Simulation summary

Crystal & Space group & Method & Result \\
\hline
Bi$_3$O$_2$S$_3$ & No. 139 & r2SCAN+rVV10 and r2SCAN & Fröhlich polaron constant α of conduction electrons 0.926; polaron binding energy for electrons 30 meV; average ħω_LO 33 meV \\
Ca4AsPO & I4mm & r²SCAN & Fröhlich polaron constant α of conduction electrons 1.25; polaron binding energy for electrons 45 meV; polaronic electron mass 0.41 m0; hole Fröhlich coupling constant 1.83; E$_b$ (hole polaron) 66 meV; h⁺ polaron eff. mass 1.2 m0 \\
HfSnS$_3$ & No. 62 & r2SCAN+rVV10 and r2SCAN & Fröhlich polaron constant α of conduction electrons 1.95; polaron binding energy for electrons 54 meV; polaronic electron mass 1.4 m0; hole Fröhlich coupling constant 1.42; E$_b$ (hole polaron) 41 meV; h⁺ polaron eff. mass 0.81 m0 \\
SrAgSbTe$_3$ & No. 11 & r2SCAN+rVV10 and r2SCAN & Fröhlich polaron constant α of conduction electrons 0.888; polaron binding energy for electrons 15 meV; polaronic electron mass 0.31 m0; average ħω_LO 17 meV \\
Ba$_3$In(BO$_3$)$_3$ & No. 148 & r²SCAN & Fröhlich polaron constant α of conduction electrons 2.97; polaron binding energy for electrons 156 meV; polaronic electron mass 1.2 m0; average ħω_LO 50 meV \\
rosiaite-type calcium metaantimonate & - & r²SCAN & Fröhlich polaron constant α of conduction electrons 1.77; polaron binding energy for electrons 120 meV; polaronic electron mass 0.58 m0; hole Fröhlich coupling constant 5.52; average ħω_LO 66 meV \\
Sr$_2$Ti$_6$O$_{11}$N$_2$ & No. 8 & r²SCAN & Fröhlich polaron constant α of conduction electrons 5.76; hole Fröhlich coupling constant 5.76; average ħω_LO 74 meV \\
ordered Ga$_{0.5}$Al$_{0.5}$Cl$_2$ & No. 52 & r2SCAN+rVV10 and r2SCAN & Fröhlich polaron constant α of conduction electrons 6.86; hole Fröhlich coupling constant 13.1; average ħω_LO 18 meV \\
Ba$_4$Nb$_2$WO$_{12}$ & No. 160 & r²SCAN & Fröhlich polaron constant α of conduction electrons 3.57; polaron binding energy for electrons 220 meV; average ħω_LO 59 meV \\
CdBeS$_2$ & No. 26 & r²SCAN & Fröhlich polaron constant α of conduction electrons 0.684; polaron binding energy for electrons 31 meV; polaronic electron mass 0.30 m0; hole Fröhlich coupling constant 1.25; E$_b$ (hole polaron) 58 meV; h⁺ polaron eff. mass 0.97 m0 \\
cubic magnesium peroxide & - & r²SCAN & Fröhlich polaron constant α of conduction electrons 4.80; polaron binding energy for electrons 366 meV; hole Fröhlich coupling constant 5.76; average ħω_LO 71 meV \\
SmZnPO & No. 166 & r²SCAN & Fröhlich polaron constant α of conduction electrons 1.11; polaron binding energy for electrons 55 meV; polaronic electron mass 0.93 m0; hole Fröhlich coupling constant 0.929; E$_b$ (hole polaron) 46 meV; h⁺ polaron eff. mass 0.54 m0 \\
La2O2(O2) & C2/m & r²SCAN & Fröhlich polaron constant α of conduction electrons 2.62; polaron binding energy for electrons 163 meV; polaronic electron mass 1.6 m0; hole Fröhlich coupling constant 4.37; E$_b$ (hole polaron) 280 meV; average ħω_LO 60 meV \\
SrBi2O4 & C2/m & r2SCAN+rVV10 and r2SCAN & Fröhlich polaron constant α of conduction electrons 1.75; polaron binding energy for electrons 93 meV; polaronic electron mass 0.70 m0; average ħω_LO 53 meV \\
AgBiF$_4$ & No. 123 & r²SCAN & Fröhlich polaron constant α of conduction electrons 3.89; polaron binding energy for electrons 167 meV; polaronic electron mass 1.3 m0; hole Fröhlich coupling constant 17.3; average ħω_LO 41 meV \\
ScNbSi$_2$O$_8$ & No. 119 & r²SCAN & Fröhlich polaron constant α of conduction electrons 3.90; polaron binding energy for electrons 349 meV; hole Fröhlich coupling constant 3.53; E$_b$ (hole polaron) 314 meV; average ħω_LO 85 meV \\
Mg$_2$Zn$_3$SeS$_4$ & No. 119 & r²SCAN & Fröhlich polaron constant α of conduction electrons 0.667; polaron binding energy for electrons 29 meV; polaronic electron mass 0.25 m0; average ħω_LO 43 meV \\
CuPN$_2$ & No. 122 & r²SCAN & Fröhlich polaron constant α of conduction electrons 0.521; polaron binding energy for electrons 53 meV; polaronic electron mass 0.46 m0; hole Fröhlich coupling constant 1.38; E$_b$ (hole polaron) 142 meV; average ħω_LO 101 meV \\
clinopyroxene CaZnGe2O6 & C2/c & r²SCAN & Fröhlich polaron constant α of conduction electrons 1.70; polaron binding energy for electrons 110 meV; polaronic electron mass 0.49 m0; hole Fröhlich coupling constant 6.24; average ħω_LO 63 meV \\
GaZrSbO6 & P42nm & r²SCAN & Fröhlich polaron constant α of conduction electrons 1.60; polaron binding energy for electrons 124 meV; polaronic electron mass 0.59 m0; hole Fröhlich coupling constant 3.23; E$_b$ (hole polaron) 256 meV; h⁺ polaron eff. mass 3.5 m0 \\
HfGe$_2$O$_6$ & No. 15 & r²SCAN & Fröhlich polaron constant α of conduction electrons 2.07; polaron binding energy for electrons 148 meV; polaronic electron mass 0.82 m0; hole Fröhlich coupling constant 5.44; E$_b$ (hole polaron) 408 meV; average ħω_LO 70 meV \\
cubic thulium oxide & - & r²SCAN & Fröhlich polaron constant α of conduction electrons 1.78; polaron binding energy for electrons 131 meV; polaronic electron mass 0.66 m0; average ħω_LO 71 meV \\
Y$_2$AgBiO$_6$ & No. 146 & r²SCAN & Fröhlich polaron constant α of conduction electrons 1.71; polaron binding energy for electrons 92 meV; polaronic electron mass 0.74 m0; hole Fröhlich coupling constant 5.51; average ħω_LO 52 meV \\
Sr$_2$Bi$_2$O$_5$ & No. 11 & r²SCAN & Fröhlich polaron constant α of conduction electrons 2.12; polaron binding energy for electrons 108 meV; polaronic electron mass 0.97 m0; hole Fröhlich coupling constant 3.53; E$_b$ (hole polaron) 183 meV; average ħω_LO 50 meV \\
K$_2$Zn$_2$Be$_2$Si$_3$O$_{11}$ & No. 74 & r²SCAN & Fröhlich polaron constant α of conduction electrons 2.70; polaron binding energy for electrons 171 meV; polaronic electron mass 0.93 m0; average ħω_LO 61 meV \\
B4 magnesium selenide & - & r2SCAN+rVV10 and r2SCAN & Fröhlich polaron constant α of conduction electrons 0.711; polaron binding energy for electrons 31 meV; polaronic electron mass 0.24 m0; hole Fröhlich coupling constant 1.68; E$_b$ (hole polaron) 74 meV; h⁺ polaron eff. mass 1.7 m0 \\
YSiBO$_5$ & No. 144 & r²SCAN & Fröhlich polaron constant α of conduction electrons 5.03; polaron binding energy for electrons 362 meV; hole Fröhlich coupling constant 7.09; average ħω_LO 67 meV \\
Mg$_4$TiN$_4$ & No. 2 & r²SCAN & Fröhlich polaron constant α of conduction electrons 0.977; polaron binding energy for electrons 80 meV; polaronic electron mass 0.58 m0; hole Fröhlich coupling constant 2.76; E$_b$ (hole polaron) 229 meV \\
Tl$_2$PbZrS$_4$ & No. 15 & r2SCAN+rVV10 and r2SCAN & Fröhlich polaron constant α of conduction electrons 1.02; polaron binding energy for electrons 29 meV; polaronic electron mass 0.40 m0; hole Fröhlich coupling constant 1.09; E$_b$ (hole polaron) 32 meV; h⁺ polaron eff. mass 0.47 m0 \\
Y$_2$CBr$_2$ & No. 166 & r2SCAN+rVV10 and r2SCAN & Fröhlich polaron constant α of conduction electrons 1.63; polaron binding energy for electrons 74 meV; polaronic electron mass 0.85 m0; average ħω_LO 46 meV \\
ScAlCO & No. 166 & r²SCAN & Fröhlich polaron constant α of conduction electrons 0.898; polaron binding energy for electrons 70 meV; polaronic electron mass 0.62 m0; hole Fröhlich coupling constant 0.941; E$_b$ (hole polaron) 74 meV; h⁺ polaron eff. mass 0.77 m0 \\
In$_2$O(PO$_4$) & No. 2 & r²SCAN & Fröhlich polaron constant α of conduction electrons 2.57; polaron binding energy for electrons 143 meV; polaronic electron mass 1.2 m0; hole Fröhlich coupling constant 5.04; E$_b$ (hole polaron) 292 meV; h⁺ polaron eff. mass 13 m0 \\